compound, symmetry, system, functional, remark, result
Pd₇Se₄, P2₁2₁2, -, DFT-r2SCAN, "metallic, and in good metals electrons carry most of the heat", "κe (Wiedemann–Franz, 300 K) 7.9 W m⁻¹ K⁻¹; bulk modulus divided by modulus of rigidity 4.14; longitudinal acoustic velocity 4.16 km s⁻¹; transverse speed of sound 1.78 km s⁻¹; average speed of sound 2.01 km s⁻¹; Debye temperature 230 K; minimum lattice thermal conductivity 0.64 W m⁻¹ K⁻¹"
Mg₂CoTa₂O₈, C2/c, -, r2SCAN+U, -, effective density of states at the valence band edge at 300 K 1.8e+20 per cm³; spacing between the uppermost valence band and the next one of like spin 0.11 eV; energy spacing ΔE between the α- and β-spin valence-band tops 0.34 eV
K₃Cu₃As₂, R-3m, -, r2SCAN + spin-orbit coupling, "The undoped crystal's own electrons and holes change the coefficient by 10 μV/K or more up to 10¹⁸ per cm³ at 900 K, and the second set's often at heavier doping and lower temperature too. Those values hang on the gap, and on giving electrons and holes the same relaxation time. r2SCAN usually makes a gap too narrow. HSE06 gives these bands a gap of 2.04 eV", intrinsic Seebeck coefficient at 900 K -616 μV K⁻¹
monoclinic Nb₆C₅(110)/tetragonal Sr₂ZnN₂(001) stack, -, -, r2SCAN+rVV10, -, shortest nearest-neighbour distance across the interface 2.04 Å; dipole-induced potential shift at the interface 2.71 eV
glassy Hf₁₈.₁₈Si₁₈.₁₈N₁₈.₁₈O₄₅.₄₅ (at.%), -, "point defect C_O, mean value for the sites sampled", DFT-HSE06, this method missed its lab check in oxides; a learned potential made the glass, "vertical trap level above the valence band edge for q = 0 → +1 0.67 eV; 0 → +1 charge transition level below the conduction band bottom, atoms fixed in the relaxed structure of charge state 0 3.71 eV; vertical trap level above the valence band edge for q = -1 → 0 0.32 eV; -1 → 0 charge transition level below the conduction band bottom, atoms fixed in the relaxed structure of charge state -1 4.07 eV; vertical trap level above the valence band edge for q = -1 → -2 3.57 eV; -1 → -2 charge transition level below the conduction band bottom, atoms fixed in the relaxed structure of charge state -1 0.81 eV"
Pb2SbI, R-3m, -, r2SCAN+rVV10 shifted to the HSE06 gap, -, calculated energy difference ΔE (absorption onset minus band gap) 0.47 eV; photon energy at which the direct absorption coefficient reaches 10 μm⁻¹ 1.30 eV; absorption coefficient at 589 nm from direct transitions 69 per μm; ideal solar conversion efficiency of a 0.5 micron thick PV cell without phonon-assisted absorption 0.6 %
ordered LaIr₃Ga₁.₈₇₅Al₀.₁₂₅, Cmm2, (111) slab, DFT-r2SCAN, -, specific surface energy 1.72 J/m2
BaPbSi₂O₆, Cmcm, conduction electrons, HSE06 + spin-orbit coupling, -, largest ratio of power factor to scattering time at 300 K 11 ×10¹⁰ W/(m K² s); largest ratio of power factor to scattering time at 600 K 19 ×10¹⁰ W/(m K² s); largest ratio of power factor to scattering time at 900 K 24 ×10¹⁰ W/(m K² s)